Q: What does EV93 give for BaHgSe<sub>2</sub> [Amm2, orthorhombic] (+2% axial strain along [100] at fixed cross-section)?
A: The average electronic part of the relative permittivity is 6.609 and the directionally averaged long-wavelength refractive index is 2.571.

Q: What does r²SCAN give for CsYSnCl<sub>6</sub> [P312, trigonal] (-0.75% (0001) biaxial strain)?
A: The average electronic part of the relative permittivity is 2.722, the directionally averaged long-wavelength refractive index is 1.650 and the birefringence Δn (n<sub>e</sub> − n<sub>o</sub>) is -0.149.